DFT results

[DFT (r2SCAN)] InGa14Al (Amm2): real part of the dielectric function at 633 nm = -60, imaginary part of the relative permittivity at 633 nm = 18
[DFT (r2SCAN)] Ca2PdCu3Sn4 (P-4m2): real part of the dielectric function at 633 nm = -10, imaginary part of the relative permittivity at 633 nm = 9.5
[DFT (r2SCAN)] LaCu5Ga2 (Immm): real part of the dielectric function at 633 nm = -14, imaginary part of the relative permittivity at 633 nm = 11
[DFT (r2SCAN)] IrPdIn2 (P4/mmm): real part of the dielectric function at 633 nm = -1.1, imaginary part of the relative permittivity at 633 nm = 9.0
[DFT (r2SCAN)] MgPdPt6 (P4/mmm): real part of the dielectric function at 633 nm = -19, imaginary part of the relative permittivity at 633 nm = 22
[DFT (r2SCAN)] Sr3Sn4 (Cmcm): real part of the dielectric function at 633 nm = 5.0, imaginary part of the relative permittivity at 633 nm = 22
[DFT (r2SCAN)] ScZrRh (Cmcm): real part of the dielectric function at 633 nm = -4.7, imaginary part of the relative permittivity at 633 nm = 21
[DFT (r2SCAN)] FePd2 (I4/mmm): real part of the dielectric function at 633 nm = -11, imaginary part of the relative permittivity at 633 nm = 23
[r²SCAN+rVV10] C18H8N5S2 (P21/m): real part of the dielectric function at 633 nm = 2.8, imaginary part of the relative permittivity at 633 nm = 4.1
[DFT (r2SCAN)] Sr5In6 (P-6m2): real part of the dielectric function at 633 nm = -5.2, imaginary part of the relative permittivity at 633 nm = 17
[DFT (r2SCAN)] In2Sn (I4/mmm): real part of the dielectric function at 633 nm = -42, imaginary part of the relative permittivity at 633 nm = 19
[DFT (r2SCAN)] La3BC3 (Cmcm): real part of the dielectric function at 633 nm = 11, imaginary part of the relative permittivity at 633 nm = 8.1
[DFT (r2SCAN)] Ni2As (P4/nmm): real part of the dielectric function at 633 nm = -3.7, imaginary part of the relative permittivity at 633 nm = 16
[DFT (r2SCAN)] RhPdZn2 (P4/mmm): real part of the dielectric function at 633 nm = -4.5, imaginary part of the relative permittivity at 633 nm = 19
[DFT (r2SCAN)] Ti2CrCo (P4/mmm): real part of the dielectric function at 633 nm = 5.0, imaginary part of the relative permittivity at 633 nm = 24
[DFT (r2SCAN)] NbV (Pm-3m): real part of the dielectric function at 633 nm = 0.40, imaginary part of the relative permittivity at 633 nm = 23
[DFT (r2SCAN)] BaMg8Ag4 (I4/mmm): real part of the dielectric function at 633 nm = -14, imaginary part of the relative permittivity at 633 nm = 9.8
[DFT (r2SCAN)] SrIrPd2Ga4 (R-3m): real part of the dielectric function at 633 nm = -1.0, imaginary part of the relative permittivity at 633 nm = 12
[r²SCAN+rVV10] La5As4Te (C2/m): real part of the dielectric function at 633 nm = 10, imaginary part of the relative permittivity at 633 nm = 7.6
[DFT (r2SCAN)] NbW2Mo (Fm-3m): real part of the dielectric function at 633 nm = -3.6, imaginary part of the relative permittivity at 633 nm = 25
[DFT (r2SCAN)] HfZrPt4Zn2 (P4/mmm): real part of the dielectric function at 633 nm = 9.8, imaginary part of the relative permittivity at 633 nm = 26
[DFT (r2SCAN)] LaIrAuAl5 (Imm2): real part of the dielectric function at 633 nm = 0.71, imaginary part of the relative permittivity at 633 nm = 23
[DFT (r2SCAN)] Au2AgAl (P4/mmm): real part of the dielectric function at 633 nm = -25, imaginary part of the relative permittivity at 633 nm = 19
[DFT (r2SCAN)] La4In (I4/m): real part of the dielectric function at 633 nm = -13, imaginary part of the relative permittivity at 633 nm = 25